At the r²SCAN level, Pm<sub>3</sub>Sc<sub>3</sub>Tl<sub>2</sub>C<sub>2</sub> (R-3m) shows a crystal density of 7.43 g/cm³, a decomposition energy (negative if stable) of 71 meV atom⁻¹ and an electronic density of states at the Fermi level N(E<sub>F</sub>) of 0.12 per eV per atom.